{"compound": "tetragonal BaCdBiF", "space_group": "P4/nmm", "method": "r2SCAN+rVV10", "modulus of elasticity in shear [GPa]": 21.1, "tensile modulus [GPa]": 54.3, "Poisson ratio": 0.29, "density [g cm⁻³]": 7.54, "bulk modulus [GPa]": 40.9, "elastic anisotropy (universal index)": 0.77}
{"compound": "tetragonal SrAg2F4", "space_group": "P4/mmm", "method": "r2SCAN+rVV10", "B0 [GPa]": 81}
{"compound": "P41212 Ti5Si4(001) on I4/mmm Ba2ZrO4(001)", "method": "r2SCAN+rVV10 with HSE06 band edges", "remark": "this method failed a lab check: a barrier's change between two metals on one substrate", "electron injection barrier [eV]": 0.27, "hole injection barrier [eV]": 4.34}
{"compound": "triclinic Fe2Ni4Al27", "space_group": "P1", "method": "DFT (r2SCAN)", "avg. Bader charge (Fe) [e]": -5.35, "avg. Bader charge (Ni) [e]": -4.34, "avg. Bader charge (Al) [e]": 1.04}
{"compound": "tetragonal NiZnAl", "space_group": "P42/mmc", "method": "DFT (PBEsol)", "lowest zone-center optical phonon frequency (negative if imaginary) [cm-1]": 82.39, "e-ph resistivity at 300 K (I ∥ ab) [μΩ·cm]": 5.471, "phonon-limited electrical resistivity ρc at 300 K [μΩ·cm]": 10.35, "total EPC strength λ": 0.241, "average distance an electron travels between collisions at 300 K [nm]": 16.67}
{"compound": "orthorhombic BaOs2Si2", "space_group": "Fddd", "method": "DFT (r2SCAN)", "average volume of barium atoms by Bader partitioning [Å³]": 24.6, "average volume of osmium atoms by Bader partitioning [Å³]": 25.8, "average volume of silicon atoms by Bader partitioning [Å³]": 13.2}
{"compound": "rhombohedral La8Ge3AsTe4", "space_group": "R-3m", "method": "r2SCAN+rVV10", "5s-projected local density of states at the Fermi level per eV per tellurium atom": 0.001, "5p-projected local density of states at the Fermi level per eV per tellurium atom": 0.040}
{"compound": "orthorhombic PdTe2Se4", "space_group": "Cmmm", "method": "r2SCAN+rVV10", "density of states at the Fermi level [per eV per atom]": 0.49}
{"compound": "orthorhombic Rb2PdI2Br2", "space_group": "Pmm2", "method": "r2SCAN+rVV10", "Br NQCC (absolute value) [MHz]": 240, "Br NQR frequency ν_NQR (highest line) [MHz]": 121}
{"compound": "monoclinic Ni3InSn5", "space_group": "C2/m", "method": "DFT (r2SCAN)", "N(EF) with SOC [per eV per atom]": 0.28}
{"compound": "tetragonal CoPd3", "space_group": "P4/mmm", "system": "under biaxial strain of +1% in the (001) plane", "method": "hybrid DFT (HSE06)", "average DOS within approximately ±0.2 eV of the Fermi level [states/eV per atom]": 0.347, "spin polarization P close to the Fermi level [%]": -25.03, "maximum atom-resolved spin moment [Bohr magnetons]": 2.519, "mean in-plane stress σ∥ (positive = tensile) [GPa]": 1.454, "experiment": "unstrained CoPd3 (phase not stated): ordered moment 2 μB (for Co, neutron diffraction)"}
{"compound": "cubic TiN(100) grown on rhombohedral RbHoSe2(10-14), coincidence cell 2", "method": "r2SCAN+rVV10", "shortest nearest-neighbor distance across the interface [Å]": 2.40, "interface dipole Δ [eV]": -0.0136}